Computed values

Task: estimate the HSE06+D3 result for Pb$_2$UO$_5$ [No. 14].
Answer: net magnetic moment 0.00 μB/atom

Q: What does DFT (r2SCAN) give for Sr$_2$PtRuO$_6$ [No. 12]?
A: The net magnetic moment is 0.20 μB/atom.

Task: estimate the DFT (r2SCAN) result for CeGa [No. 63].
Answer: net magnetic moment 0.62 μB/atom

Q: What does r²SCAN+rVV10 give for KNdTe$_4$ [No. 125] (remark: 4f moments left out)?
A: The net magnetic moment is 0.00 μB/atom.